First-principles data

formula, symmetry, theory, remark, highest zone-center phonon frequency [cm⁻¹]
Nd2SiO4Se, Pbcm, DFT-r2SCAN, without LO-TO splitting, 960